Calculated properties

Q: What does r2SCAN give for PbBAsO5 [P31]?
A: The largest squared electromechanical coupling factor for thickness-shear vibration is 0.5 %, the largest thin-film piezoelectric coefficient e_31,f is 0.29 C/m² and the maximum thin-film energy harvesting figure of merit is 0.52 GPa.

Task: estimate the r2SCAN result for Sr6Ta2O11 [P1].
Answer: largest squared electromechanical coupling factor for thickness-shear vibration 0.6 %, largest thin-film piezoelectric coefficient e_31,f 0.23 C/m² and maximum thin-film energy harvesting figure of merit 0.37 GPa